Calculated properties

compound & symmetry & case & method & energy of formation [eV per atom] \\
\hline
Sr2Ga3Si7 & C2/m & no spin & r2SCAN & -0.19 \\
tetragonal Hf$_2$N$_3$Ti & I4/mmm & - & r2SCAN & -1.90 \\
orthorhombic AsTeY & Pnma & - & r²SCANh & -1.40 \\
orthorhombic SeSn$_2$Te & Pmc2$_1$ & - & r²SCAN+rVV10 & -0.36 \\
orthorhombic BaGa$_3$Ni$_5$ & Cmme & - & r2SCAN & -0.31 \\
Cu3AgZn2Ge2Se8 & C2 & - & PBEsol & -0.31 \\
cubic MgRh$_7$ & Fm$\bar{3}$m & - & r2SCAN & -0.15 \\
rhombohedral AgHf$_3$Rh$_4$ & R$\bar{3}$m & - & r2SCAN & -0.81 \\